Crystal, Space group, System, Method, Remark, Result
YScO3, "P63cm, #185", "vacant yttrium site, 4b site (1/3, 2/3, 0.04)", r2SCAN with HSE06 band edges, -, number of unpaired electrons (q = +3) 0.00; number of unpaired electrons (q = +2) 1; number of unpaired electrons (q = +1) 0.00; number of unpaired electrons (q = -2) 1; number of unpaired electrons (q = -3) 0.00
PbFCl-type YSF, -, oxygen substituting for fluorine, r2SCAN with HSE06 band edges, -, number of unpaired electrons (q = +1) 0.00; number of unpaired electrons (q = 0) 1; number of unpaired electrons (q = -1) 0.00
ZnZrNb2O8, "P2, #3", niobium-on-zirconium antisite defect, r2SCAN with HSE06 band edges, -, number of unpaired electrons (q = +1) 0.00; number of unpaired electrons (q = 0) 1; number of unpaired electrons (q = -1) 2
Cu2HgSiTe2S2, "C2, #5", vacant tellurium site, r2SCAN with HSE06 band edges, -, number of unpaired electrons (q = 0) 0.00; number of unpaired electrons (q = -1) 1
ordered CdTe0.25Se0.75, "P-43m, #215", tellurium-on-cadmium antisite defect, r2SCAN+rVV10 with HSE06 band edges, -, number of unpaired electrons (q = +2) 0.00; number of unpaired electrons (q = +1) 1; number of unpaired electrons (q = 0) 0.00
HfO2, Pca21, Rh on Hf's site, r2SCAN with HSE06 band edges, further charges may be stable, number of unpaired electrons (q = +2) 3; number of unpaired electrons (q = +1) 2; number of unpaired electrons (q = 0) 1; number of unpaired electrons (q = -1) 0.00; number of unpaired electrons (q = -2) 1; number of unpaired electrons (q = -3) 0.00
Cu2CdSnSe3S, Cm, Ni on Sn's site, r2SCAN with HSE06 band edges, -, number of unpaired electrons (q = 0) 0.00; number of unpaired electrons (q = -1) 3
BaTeS3, "Pnma, #62", "phosphorus substituting for sulfur, Wyckoff position 8d at (0.12, 0.51, 0.84)", r2SCAN+rVV10 with HSE06 band edges, -, number of unpaired electrons (q = +3) 0.00; number of unpaired electrons (q = +2) 1; number of unpaired electrons (q = +1) 0.00; number of unpaired electrons (q = 0) 1; number of unpaired electrons (q = -1) 0.00
K2TiO3, Cmcm, Ba on K's site, r2SCAN with HSE06 band edges, further charges may be stable, number of unpaired electrons (q = +1) 0.00; number of unpaired electrons (q = 0) 1
Mg2(BO3)F, Pnma, Si on B's site, r2SCAN with HSE06 band edges, -, number of unpaired electrons (q = +1) 0.00; number of unpaired electrons (q = 0) 1; number of unpaired electrons (q = -1) 0.00
orthorhombic Sc2Mo3O12, -, magnesium substituting for scandium, r2SCAN with HSE06 band edges, -, number of unpaired electrons (q = +1) 0.00; number of unpaired electrons (q = 0) 1; number of unpaired electrons (q = -1) 0.00
cation-ordered rock-salt Li3NbO4, -, "fluorine substituting for oxygen, 24g (0.12, 0.12, 0.64)", r2SCAN with HSE06 band edges, -, number of unpaired electrons (q = +1) 0.00; number of unpaired electrons (q = 0) 1; number of unpaired electrons (q = -1) 0.00
Bi3InMo2O12, "C2/c, #15", "indium-on-bismuth antisite defect, 4e site (0, 0.16, 0.25)", r2SCAN with HSE06 band edges, -, number of unpaired electrons (q = +4) 2; number of unpaired electrons (q = +3) 1; number of unpaired electrons (q = +2) 0.00; number of unpaired electrons (q = 0) 0.00; number of unpaired electrons (q = -1) 1; number of unpaired electrons (q = -2) 0.00
ordered ZnSiSb0.5As1.5, "C2, #5", "vacant arsenic site, Wyck. 4c, x/a = 0.25, y/b = 0.27, z/c = 0.74", r2SCAN with HSE06 band edges, further charges may be stable, number of unpaired electrons (q = +1) 0.00; number of unpaired electrons (q = -1) 0.00; number of unpaired electrons (q = -2) 1
ordered Sr0.25Ca0.75O, "Pm-3m, #221", lithium substituting for calcium, r2SCAN with HSE06 band edges, further charges may be stable, number of unpaired electrons (q = 0) 1; number of unpaired electrons (q = -1) 0.00
Ba2YGaTe5, "Cmc21, #36", iron substituting for gallium, r2SCAN+rVV10 with HSE06 band edges, -, number of unpaired electrons (q = 0) 5; number of unpaired electrons (q = -1) 4
double perovskite Ba2CaTeO6, -, vacant tellurium site, r2SCAN with HSE06 band edges, further charges may be stable, number of unpaired electrons (q = +4) 0.00; number of unpaired electrons (q = +3) 1; number of unpaired electrons (q = +2) 0.00; number of unpaired electrons (q = 0) 0.00; number of unpaired electrons (q = -1) 1; number of unpaired electrons (q = -2) 0.00
CsSbH2Cl8, "P-1, #2", "vacant chlorine site, on the 2i (0.45, 0.22, 0.11) site", r2SCAN+rVV10 with HSE06 band edges, -, number of unpaired electrons (q = +1) 0.00; number of unpaired electrons (q = 0) 1; number of unpaired electrons (q = -1) 0.00
Ga2GeSe, "I-42d, #122", magnesium substituting for gallium, r2SCAN with HSE06 band edges, -, number of unpaired electrons (q = 0) 1; number of unpaired electrons (q = -1) 0.00
LiBa2ReN4, "P21/m, #11", vacant lithium site, r2SCAN with HSE06 band edges, further charges may be stable, number of unpaired electrons (q = 0) 1; number of unpaired electrons (q = -1) 0.00
CaZn3O4, Cm, "Li on Zn's site, site 2a at 0.24 0 0.89", r2SCAN with HSE06 band edges, -, number of unpaired electrons (q = +1) 0.00; number of unpaired electrons (q = 0) 1; number of unpaired electrons (q = -1) 0.00
AlN, -, carbon substituting for nitrogen, r2SCAN with HSE06 band edges, -, number of unpaired electrons (q = +3) 0.00; number of unpaired electrons (q = +1) 2; number of unpaired electrons (q = 0) 1; number of unpaired electrons (q = -1) 0.00
Cu2TiSe3, "C2/m, #12", "cerium substituting for copper, on the 4i (0.04, 0, 0.16) site", r2SCAN with HSE06 band edges, further charges may be stable, number of unpaired electrons (q = +2) 1
Ga2AlN3, "Imm2, #44", vacant gallium site, r2SCAN with HSE06 band edges, -, number of unpaired electrons (q = +3) 0.00; number of unpaired electrons (q = +1) 2; number of unpaired electrons (q = 0) 3; number of unpaired electrons (q = -1) 2; number of unpaired electrons (q = -2) 1; number of unpaired electrons (q = -3) 0.00